| crystal | space group | case | method | phonon frequency below which 50% of the heat is carried for a grain size of 100 nm [cm⁻¹] | phonon frequency below which 90% of the heat is carried for a grain size of 100 nm [cm⁻¹] |
|---|---|---|---|---|---|
| GdLu7O12 | I212121, No. 24 | at 600 kelvin | r2SCAN | 58 | 140 |
| Na2Te | Fm-3m | at 300 K | r2SCAN+rVV10 | 54 | 144 |
| Janus SnSeS | - | at 300 kelvin | r2SCAN+rVV10 | 64 | 121 |
| Gd2Si2O7 | P21/c | at 600 K | r2SCAN | 69 | 445 |
| rhombohedral BiI3 | - | at 300 kelvin | r2SCAN+rVV10 | 22 | 55 |
| ordered WTe1.5Se0.5 | Pm, No. 6 | at 300 kelvin | r2SCAN+rVV10 | 54 | 101 |
| RbMnAs | P4/nmm, No. 129 | at 300 kelvin | r2SCAN+rVV10 | 57 | 115 |
| AgMnCrS4 | Imma, No. 74 | at 600 kelvin | r2SCAN | 56 | 184 |
| Nd3AgSiS7 | P63 | at 600 K | r2SCAN | 47 | 101 |
| LaCrTeO6 | P-31c, No. 163 | at 300 kelvin | r2SCAN+U | 84 | 319 |
| La2PtO4 | Cmce, No. 64 | at 600 kelvin | r2SCAN | 80 | 360 |
| SrMgB2O5 | P21/c | at 600 K | r2SCAN | 66 | 333 |